Computed values

At the GGA-PBEsol level, the cesium sodium magnesium selenide CsNaMgSe2 [No. 119] shows a harmonic mean of the directional hole effective masses of 1.280 m_0, a G_VRH of 11.48 GPa, a Young's modulus (Voigt–Reuss–Hill average) of 29.04 GPa, a C11 of 45.92 GPa and a C12 of 12.13 GPa. According to GGA-PBEsol, NaAuICl [No. 160] has a harmonic mean of the directional hole effective masses of 1.167 m_0, a C11 of 11.68 GPa, a C12 of 7.82 GPa, a C13 of 13.56 GPa and a C33 of 52.66 GPa. According to HSE, Sn2Pb3S3Se2 [No. 166] (remark: doubtful) has a harmonic mean of the directional hole effective masses of 0.094 m_0.